Ba4 O12 Ru3 Sm1 [Cm, monoclinic] was studied in r2SCAN meta-GGA (remark: 4f levels left out), where its ΔE_hull equals 4 meV/atom, its mass per unit volume equals 6.68 g cm⁻³ and its net magnetic moment excluding 4f moments equals 0.00 μB per formula unit.

MnP-type platinum monogermanide [Pnma, orthorhombic] (-1.5% isotropic strain within the (001) plane) was studied in r2SCAN meta-GGA, where its frequency of the lowest Γ-point optical mode (negative values denote imaginary frequencies) equals 47.83 1/cm.

smithsonite (zinc carbonate) [R-3c, rhombohedral] was studied in SCAN, where its formation enthalpy equals -1.59 eV atom⁻¹. In the lab, it shows a formation enthalpy of -817 kJ/mol (smithsonite, 298.15 K).

ordered Bi2Te2.5Se0.5 [C2/m, monoclinic] was studied in r²SCAN+rVV10, where its reflectance at a wavelength of 450 nm equals 60 %, its reflectance at a wavelength of 550 nm equals 54 %, its reflectance at a wavelength of 633 nm equals 56 % and its reflectance at a wavelength of 650 nm equals 56 %.

Within r2SCAN meta-GGA, Cu2 Ga1 Sr1 [R-3m, rhombohedral] is found to have a Sr-4d N(E_F) per eV per Sr atom of 0.50, a Cu-3d N(E_F) per eV per Cu atom of 0.14, a Ga-4s N(E_F) per eV per Ga atom of 0.037 and a Ga-4p N(E_F) per eV per Ga atom of 0.75.

The (001) face of Ba2 Mg2 P3 [C2/m, monoclinic] (P termination above Ba, from the bulk band edges) was studied in HSE06 hybrid DFT, where its surface EA equals 2.22 eV.

Within RPBE, LiN3 (lithium azide) [C2/m, monoclinic] is found to have a mean atomic volume of 12.4 Å3/atom.

Co7 Ti1 [Fm-3m, cubic] (-2.25% isotropic strain within the (001) plane) was studied in PBEsol+DMFT, where its computed electronic band gap equals 0.00 eV.